crystal  symmetry  case  method  remark  result
IrCaO₄ (100)  P2₁  O-terminated, with O and CaIr beneath  r²SCAN  -  O surface-atom displacement along the outward normal, referenced to the slab center -0.54 Å
CsCl-type PdSc (110)  -  PdSc-terminated, with PdSc beneath  r²SCAN  -  Pd surface-atom displacement along the outward normal, referenced to the slab center -0.23 Å; Sc surface-atom displacement along the outward normal, referenced to the slab center 0.02 Å
double perovskite IrZnLa₂O₆ (11-3)  -  O-terminated, with 3 O beneath  r²SCAN  -  O surface-atom displacement along the outward normal, referenced to the slab center -0.34 Å
K6MgO4  P63mc  (11-20) surface, ending in K over KO  r²SCAN  The ionisation energy lies outside the usual range, so it may be wrong  K surface-atom displacement along the outward normal, referenced to the slab center -0.10 Å